Simulation summary

Q: What does vdW-DF-cx give for monoclinic C4H12CuN2O6 [C2/c] (remark: other calculations of this phase find no net moment)?
A: The magnetic moment per formula unit is 1.0 μB.

Q: What does r2SCAN give for monoclinic Ti6Co2N [P21/c]?
A: The magnetic moment per formula unit is 0.00 μB.